First-principles data

Compound & Space group & System & Functional & Result & experimental value \\
\hline
cesium gold selenide (CsAu₃Se₂) & P-3m1 & - & PBE0 & calculated band gap 3.07 eV & - \\
Cs2NaAu3As2 & R-3m & - & r2SCAN+rVV10 & formation energy -0.52 eV per atom & - \\
LuZr₂C₂N & I4/mmm & - & r2SCAN meta-GGA & formation energy -1.32 eV per atom & - \\
3C-SiC & F-43m & ε_[001] = +1%, uniaxial & GW (G0W0@PBE) & calculated band gap 2.16 eV & unstrained SiC (β, sphalerite, F-43m): band gap 2.3 eV (298 K) \\